First-principles data

When Li substituting for Na (Li_{Na}) in ordered Cs0.5Rb0.5NaS (P4mm, No. 99) (1 out of 8) is calculated with HSE06, the calculated largest gap near EF is 3.385 eV and the calculated ε(lowest unoccupied) − ε(highest occupied) is 3.385 eV.